Calculated properties

Within r2SCAN+U, AtBaNiO6 [C2, No. 5] (temp. 600 K) is found to have a κL of 2.2 W/(m K), a κL (isotopically pure) of 2.2 W/(m K), a phonon thermal conductivity for a grain size of 100 nm of 1.8 W/(m K), a thermal diffusivity of the lattice of 0.87 mm²/s, a constant-volume heat capacity of 2.50 MJ/(m³ K) and an anharmonic phonon linewidth as a percentage of phonon frequency (weighted by heat capacity) of 3.9.
O6SbTiY [P312, No. 149] (temp. 600 K) was studied in DFT (r2SCAN), where its κL equals 4.3 W/(m K), its κL (isotopically pure) equals 4.3 W/(m K), its phonon thermal conductivity for a grain size of 100 nm equals 3.3 W/(m K), its thermal diffusivity of the lattice equals 1.4 mm²/s, its constant-volume heat capacity equals 3.05 MJ/(m³ K) and its anharmonic phonon linewidth as a percentage of phonon frequency (weighted by heat capacity) equals 3.8.
GeMnO5Pr [P-1, No. 2] (temp. 300 K) was studied in r2SCAN+U, where its κL along a equals 4.7 W/(m K), its lattice thermal conductivity κl in the b direction equals 5.2 W/(m K) and its lattice thermal conductivity κl in the c direction equals 5.5 W/(m K).
orthorhombic CuO2Sr (temp. 300 K) was studied in DFT (r2SCAN), where its κL equals 7.6 W/(m K), its κL (isotopically pure) equals 7.6 W/(m K), its phonon thermal conductivity for a grain size of 100 nm equals 4.9 W/(m K), its thermal diffusivity of the lattice equals 3.1 mm²/s, its constant-volume heat capacity equals 2.45 MJ/(m³ K) and its anharmonic phonon linewidth as a percentage of phonon frequency (weighted by heat capacity) equals 2.3.
tetragonal double perovskite Ba2O6TaY (temp. 300 K) was studied in DFT (r2SCAN), where its κL equals 2.1 W/(m K), its κL (isotopically pure) equals 2.1 W/(m K), its phonon thermal conductivity for a grain size of 100 nm equals 2.0 W/(m K), its thermal diffusivity of the lattice equals 0.90 mm²/s, its constant-volume heat capacity equals 2.29 MJ/(m³ K) and its anharmonic phonon linewidth as a percentage of phonon frequency (weighted by heat capacity) equals 4.6.
Within r2SCAN+U, AgCuFe2O4 [P-6m2, No. 187] (temp. 300 K) is found to have a κL of 19 W/(m K), a κL (isotopically pure) of 19 W/(m K), a phonon thermal conductivity for a grain size of 100 nm of 11 W/(m K), a thermal diffusivity of the lattice of 6.9 mm²/s, a constant-volume heat capacity of 2.78 MJ/(m³ K) and an anharmonic phonon linewidth as a percentage of phonon frequency (weighted by heat capacity) of 2.0.
CsAs4O6I [P6/mmm] (at 300 K) was studied in r2SCAN+rVV10, where its κL equals 5.6 W/(m K), its κL (isotopically pure) equals 5.6 W/(m K), its phonon thermal conductivity for a grain size of 100 nm equals 4.5 W/(m K), its thermal diffusivity of the lattice equals 3.3 mm²/s, its constant-volume heat capacity equals 1.70 MJ/(m³ K) and its anharmonic phonon linewidth as a percentage of phonon frequency (weighted by heat capacity) equals 1.8.
Within DFT (r2SCAN), Al2O6W [P-31m, No. 162] (temp. 600 K) is found to have a κL of 9.7 W/(m K), a κL (isotopically pure) of 9.7 W/(m K), a phonon thermal conductivity for a grain size of 100 nm of 7.3 W/(m K), a thermal diffusivity of the lattice of 2.4 mm²/s, a constant-volume heat capacity of 3.98 MJ/(m³ K) and an anharmonic phonon linewidth as a percentage of phonon frequency (weighted by heat capacity) of 2.1.
FeRuO4 [I41md] (at 300 K) was studied in r2SCAN+U, where its κL along a equals 14 W/(m K), its lattice thermal conductivity κl in the b direction equals 14 W/(m K) and its lattice thermal conductivity κl in the c direction equals 16 W/(m K).
Within r2SCAN+rVV10, Cu2HgSSiTe3 [Cm, No. 8] (temp. 300 K) is found to have a κL along a of 1.4 W/(m K), a lattice thermal conductivity κl in the b direction of 1.3 W/(m K) and a lattice thermal conductivity κl in the c direction of 1.2 W/(m K).
Within DFT (r2SCAN), BaS4Sc2 [Pnma, No. 62] (temp. 300 K) is found to have a κL of 3.4 W/(m K), a κL (isotopically pure) of 3.4 W/(m K), a phonon thermal conductivity for a grain size of 100 nm of 2.4 W/(m K), a thermal diffusivity of the lattice of 2.0 mm²/s, a constant-volume heat capacity of 1.66 MJ/(m³ K) and an anharmonic phonon linewidth as a percentage of phonon frequency (weighted by heat capacity) of 1.5.
Cd4TeS3 [R3m] (at 300 K) was studied in r2SCAN+rVV10, where its κL equals 3.7 W/(m K), its κL (isotopically pure) equals 3.8 W/(m K), its phonon thermal conductivity for a grain size of 100 nm equals 2.5 W/(m K), its thermal diffusivity of the lattice equals 2.6 mm²/s, its constant-volume heat capacity equals 1.43 MJ/(m³ K) and its anharmonic phonon linewidth as a percentage of phonon frequency (weighted by heat capacity) equals 1.8.
Al4CON2 [I-42m] (at 600 K) was studied in DFT (r2SCAN), where its κL equals 37 W/(m K), its κL (isotopically pure) equals 37 W/(m K), its phonon thermal conductivity for a grain size of 100 nm equals 26 W/(m K), its thermal diffusivity of the lattice equals 11 mm²/s, its constant-volume heat capacity equals 3.36 MJ/(m³ K) and its anharmonic phonon linewidth as a percentage of phonon frequency (weighted by heat capacity) equals 0.86.
AlAs4In3 [P-43m, No. 215] (temp. 600 K) was studied in r2SCAN+rVV10, where its κL equals 7.4 W/(m K), its κL (isotopically pure) equals 7.4 W/(m K), its phonon thermal conductivity for a grain size of 100 nm equals 3.7 W/(m K), its thermal diffusivity of the lattice equals 4.8 mm²/s, its constant-volume heat capacity equals 1.53 MJ/(m³ K) and its anharmonic phonon linewidth as a percentage of phonon frequency (weighted by heat capacity) equals 1.6.
Al2Rb2Sb3 [C2/m, No. 12] (temp. 300 K) was studied in r2SCAN+rVV10 (remark: metallic, and in good metals electrons carry most of the heat; the lattice part leaves out scattering by electrons, so may be too high), where its κL along a equals 0.60 W/(m K), its lattice thermal conductivity κl in the b direction equals 0.75 W/(m K) and its lattice thermal conductivity κl in the c direction equals 0.77 W/(m K).
Al5Rh2 [P63/mmc, No. 194] (temp. 600 K) was studied in DFT (r2SCAN) (remark: metallic, and in good metals electrons carry most of the heat; by r2SCAN, their part is 32 W/(m K) at 300 K; the lattice part leaves out scattering by electrons, so may be too high), where its κL along a equals 2.5 W/(m K), its lattice thermal conductivity κl in the b direction equals 2.5 W/(m K) and its lattice thermal conductivity κl in the c direction equals 3.0 W/(m K).
Ge8SSe7 [P-1, No. 2] (temp. 600 K) was studied in r2SCAN+rVV10, where its κL along a equals 2.8 W/(m K), its lattice thermal conductivity κl in the b direction equals 2.8 W/(m K) and its lattice thermal conductivity κl in the c direction equals 1.0 W/(m K).
Within DFT (r2SCAN), Ca2VN3 [C2/c] (at 300 K) is found to have a κL of 3.3 W/(m K), a κL (isotopically pure) of 3.3 W/(m K), a phonon thermal conductivity for a grain size of 100 nm of 2.7 W/(m K), a thermal diffusivity of the lattice of 1.5 mm²/s, a constant-volume heat capacity of 2.25 MJ/(m³ K) and an anharmonic phonon linewidth as a percentage of phonon frequency (weighted by heat capacity) of 2.3.
Within r2SCAN+U, AgNiO8S2 [P-1, No. 2] (temp. 300 K) is found to have a κL of 1.2 W/(m K), a κL (isotopically pure) of 1.2 W/(m K), a phonon thermal conductivity for a grain size of 100 nm of 1.1 W/(m K), a thermal diffusivity of the lattice of 0.55 mm²/s and a constant-volume heat capacity of 2.21 MJ/(m³ K).
As4Ba3In2 [C2/c, No. 15] (temp. 300 K) was studied in r2SCAN+rVV10, where its κL equals 1.1 W/(m K), its κL (isotopically pure) equals 1.1 W/(m K), its phonon thermal conductivity for a grain size of 100 nm equals 0.82 W/(m K), its thermal diffusivity of the lattice equals 0.91 mm²/s, its constant-volume heat capacity equals 1.25 MJ/(m³ K) and its anharmonic phonon linewidth as a percentage of phonon frequency (weighted by heat capacity) equals 2.2.
OSeSrZn [P63mc, No. 186] (temp. 300 K) was studied in DFT (r2SCAN), where its κL equals 4.9 W/(m K), its κL (isotopically pure) equals 4.9 W/(m K), its phonon thermal conductivity for a grain size of 100 nm equals 3.6 W/(m K), its thermal diffusivity of the lattice equals 2.7 mm²/s, its constant-volume heat capacity equals 1.81 MJ/(m³ K) and its anharmonic phonon linewidth as a percentage of phonon frequency (weighted by heat capacity) equals 1.4.
Within DFT (r2SCAN), YPO4 [P21/c] (at 600 K) is found to have a κL of 2.2 W/(m K), a κL (isotopically pure) of 2.2 W/(m K), a phonon thermal conductivity for a grain size of 100 nm of 2.0 W/(m K), a thermal diffusivity of the lattice of 0.69 mm²/s, a constant-volume heat capacity of 3.16 MJ/(m³ K) and an anharmonic phonon linewidth as a percentage of phonon frequency (weighted by heat capacity) of 3.6.
Within DFT (r2SCAN), O5Y2Zr [Pnma, No. 62] (temp. 300 K) is found to have a κL along a of 5.9 W/(m K), a lattice thermal conductivity κl in the b direction of 7.6 W/(m K) and a lattice thermal conductivity κl in the c direction of 6.8 W/(m K).
Within DFT (r2SCAN), MgSeO3 [Pnma] (at 600 K) is found to have a κL of 3.1 W/(m K), a κL (isotopically pure) of 3.2 W/(m K), a phonon thermal conductivity for a grain size of 100 nm of 2.7 W/(m K), a thermal diffusivity of the lattice of 0.94 mm²/s, a constant-volume heat capacity of 3.35 MJ/(m³ K) and an anharmonic phonon linewidth as a percentage of phonon frequency (weighted by heat capacity) of 4.2.